First-principles data

At the PBEsol+DMFT level, CaCo2SiGe [Fmm2] shows a Sommerfeld constant of 5.850 mJ/(mol K²).
At the PBEsol+DMFT level, the Lu-Pd-Ni compound Lu3PdNi2 [P4/mmm] shows a Sommerfeld constant of 8.604 mJ/(mol K²).
According to PBEsol+DMFT, TaTi2SiC4 [P3m1] (-4.5% biaxial strain in the (10-10) plane) has a Sommerfeld constant of 5.384 mJ/(mol K²).
According to PBEsol+DMFT, the Mn-Cu-Al compound Mn3CuAl4 [Pmmm] ((001) in-plane biaxial strain of -1.2%) has a Sommerfeld constant of 100.88 mJ/(mol K²).